Calculated properties

(131) MgAu$_2$ surface (Cmcm, #63) / RPBE (remark: on (131), next to Au and Mg) / dissociative chemisorption energy of H$_2$ with fragments on neighbouring sites at the RPBE level 0.47 eV